DFT results

When TiVC2 (space group R-3m) is calculated with derived from the RPA on formation and cohesion (on PBEsol's orbitals), the heat of formation per weight by the RPA is 2.270 kJ/g.